Calculated properties

Compound; Space group; expt.; Functional; Result
KTlCO3; C2/c; -; r²SCAN shifted to the HSE06 gap; "refractive index at 589 nm (at 28° from c) 1.74; refractive index at 589 nm (at 20° from a) 1.89; refractive index at 589 nm (along b) 1.92"
ZnNiVO(PO4)2; Pnma; -; r²SCAN+U shifted to the HSE06 gap; "refractive index at 589 nm (along a) 1.86; refractive index at 589 nm (along b) 1.81; refractive index at 589 nm (along c) 1.89"
K2SiS4; C2/m; -; r²SCAN+rVV10 shifted to the HSE06 gap; "refractive index at 589 nm (along b) 1.94; refractive index at 589 nm (at 11° from c) 1.97; refractive index at 589 nm (at 22° from a) 2.28"
SrBi2OsO8 (strontium bismuth osmium oxide); Cmmm; -; r²SCAN shifted to the HSE06 gap; "refractive index at 589 nm (along a) 0.73; refractive index at 589 nm (along b) 2.28; refractive index at 589 nm (along c) 2.74"
Y3VO5(OH)3; P21/m; -; r²SCAN+U shifted to the HSE06 gap; "refractive index at 589 nm (along b) 1.89; refractive index at 589 nm (at 12° from a) 1.90; refractive index at 589 nm (at 27° from c) 1.92"
Y2Mo3O12; Pba2; "Y2Mo3O12 (phase not stated): refractive index = 2.03 (at 589 nm, in the basal plane); Y2Mo3O12 (tetragonal, P-421m): refractive index = 2.043 (at 533 nm, along c)"; r²SCAN shifted to the HSE06 gap; "refractive index at 589 nm (along a) 1.94; refractive index at 589 nm (along b) 1.94; refractive index at 589 nm (along c) 1.98"
Sr3Lu4O9 (strontium lutetium oxide); R32; -; r²SCAN shifted to the HSE06 gap; "refractive index at 589 nm (across c) 1.92; refractive index at 589 nm (along c) 1.94"
BiGaHfO5; C2/c; -; r²SCAN shifted to the HSE06 gap+SOC; "refractive index at 589 nm (at 19° from c) 2.25; refractive index at 589 nm (along b) 2.36; refractive index at 589 nm (at 43° from a) 2.37"
CaAgMgF6; P42nm; -; r²SCAN shifted to the HSE06 gap; "refractive index at 589 nm (across c) 1.62; refractive index at 589 nm (along c) 1.55"
SrCuAs2O7; P21/c; -; r²SCAN shifted to the HSE06 gap; "refractive index at 589 nm (nearly perpendicular to the bc plane) 1.73; refractive index at 589 nm (along b) 1.75; refractive index at 589 nm (at 5° from c) 1.76"
Cs2Li14Pb3O14; Immm; -; r²SCAN shifted to the HSE06 gap; "refractive index at 589 nm (along a) 1.97; refractive index at 589 nm (along b) 1.94; refractive index at 589 nm (along c) 1.93"
Rb2Sn2SbAs; P3m1; -; r²SCAN+rVV10 shifted to the HSE06 gap; "refractive index at 589 nm (across c) 4.24; refractive index at 589 nm (along c) 3.00"
KAgClF; P63mc; -; r²SCAN+rVV10 shifted to the HSE06 gap; "refractive index at 589 nm (across c) 1.74; refractive index at 589 nm (along c) 1.63"
Pb2Cu7(AsO4)6; P-1; -; r²SCAN shifted to the HSE06 gap; "refractive index at 589 nm (at 15° from b) 1.95; refractive index at 589 nm (at 23° from a) 2.01; refractive index at 589 nm (at 28° from c) 2.05"
SrFe(TeO3)2; C2/c; -; r²SCAN+U shifted to the HSE06 gap; "refractive index at 589 nm (at 17° from c) 1.89; refractive index at 589 nm (along b) 1.96; refractive index at 589 nm (at 51° from a) 2.02"
Li3FeHP2O8; P-1; -; r²SCAN+U shifted to the HSE06 gap; "refractive index at 589 nm (at 19° from c) 1.65; refractive index at 589 nm (at 35° from a) 1.67; refractive index at 589 nm (at 55° from a) 1.71"